Crystal, Symmetry, Case, Functional, Remark, Result
tetragonal ordered Hf₁.₅Zr₀.₅Rh, No. 123, -, r2SCAN, -, computed bandgap energy 0.00 eV
cubic ordered In₀.₂₅Al₀.₇₅Sb, No. 215, In 3d5/2 level, HSE06, -, E_B measured from E_VBM 441.30 eV
P63/mmc InGaO3(11-20) on Pa-3 RuSe2(100), -, -, r²SCAN+rVV10 with HSE06 band edges, -, valence band lineup (InGaO₃ measured from RuSe₂) -1.27 eV; conduction band lineup (InGaO₃ measured from RuSe₂) 0.80 eV
tetragonal Mn₅As₄, No. 87, -, r2SCAN, -, C11 64.3 GPa; C12 27.6 GPa; C13 33.7 GPa; C33 70.5 GPa; C44 36.6 GPa; C66 44.5 GPa
orthorhombic InPb, No. 70, -, AM05, -, density of states N(E) averaged over approximately E_F ± 0.4 eV 0.483 states/eV per atom
tetragonal ZrAgGa, No. 107, -, LDA, -, atomic volume 17.0 Å³ per atom
tetragonal BaAl₂Ge₂, No. 139, -, r2SCAN, -, C11 95.9 GPa; C12 36.0 GPa; C13 38.2 GPa; C33 57.6 GPa; C44 22.4 GPa; C66 33.3 GPa
rhombohedral Rb₃Ag₃Sb₂, No. 166, -, r²SCAN+D3(BJ), -, formation energy from the elements -0.40 eV per atom
monoclinic Ba₃AgSn, No. 11, tin-119 Mössbauer spectra, r2SCAN, -, Sn Mössbauer isomer shift with respect to CaSnO₃ or SnO₂ 1.93 mm/s; quadrupolar splitting for Sn 0.50 mm/s; V_zz at the Sn nucleus -5.86 ×10²¹ V/m²; η_Q(Sn) 0.47
triclinic Ag₂CuPO₄, No. 1, +1.6% uniaxial strain along [001], PBEsol, -, hole conductivity effective mass (directional harmonic mean) 2.392 m0; energy difference ΔE with respect to the unstrained lattice 0.444 meV atom⁻¹; σ_uniaxial (tensile > 0) 0.922 GPa
rhombohedral CaRhSb₂, No. 160, "(11-20) surface, 8.5 Å film", HSE06, -, computed minimum vertical band gap 0.509 eV
"amorphous C:H (40 at.% H, ρ = 2.391 g/cm³)", -, -, r²SCAN+rVV10, a learned potential made the glass, Young modulus 343.986 GPa; mean coordination 3.667; average bond length 1.496 Å; E_form 0.240 eV per atom; P 23.081 GPa